| Crystal | Space group | Method | Result |
|---|---|---|---|
| PbIn2ZrO6 | R32 | PET-OMat-S (machine-learned potential) | unit cell volume (hexagonal axes) 421.7 Å³; number of formula units Z 3 |
| Sc2SnO4 | Pnma | DFT (r2SCAN) | unit cell volume (28 atoms) 359.5 Å³ |